Calculated properties

With DFT (LDA), we obtain for InAlBAs3 in Pmn21 a formation enthalpy of -0.07 eV/atom. Calculations on the Fm-3m YB₁₂(100)/P6/mmm HfB₂(11-20) interface with r2SCAN+rVV10 yield a work of separation W_sep of 4.42 J m-2, a minimum distance across the interface d_min of 1.72 Å and a contact potential across the interface of 0.680 eV. Calculations on Y2Ir3PtGe4 in P-4m2 with DFT-r2SCAN yield a bandgap calculated with spin–orbit coupling (SOC) of 0.00 eV. Calculations on MgRh2P2 in I4/mmm with DFT-r2SCAN yield a hyperbolic spectral bandwidth Δ(ħω) of 0.00 eV and an absorptive part ε_2 of the interband dielectric function averaged from 800 to 2500 nm of 30. With DFT-r2SCAN, we obtain for cubic Gd₃GaO(110) surface in Pm-3m an electron work function of 2.84 eV. Calculations on hexagonal AuGaO₂ in P6₃/mmc with DFT-r2SCAN yield a shear elastic modulus of 60.2 GPa, a modulus of elasticity of 162 GPa, a negative ratio of transverse to axial strain of 0.35, a density ρ of 10.3 g/cm^3, a bulk modulus (K) of 173 GPa and an elastic anisotropy index Aᵁ of 2.5. Calculations on La6ZrO12 in R-3 with DFT-r2SCAN yield a DOS(E_F) of 0.39 per eV per atom. With DFT-r2SCAN, we obtain for hexagonal Zr₄C₂SbSe in P-6m2 a bulk modulus B_0 of 151 GPa.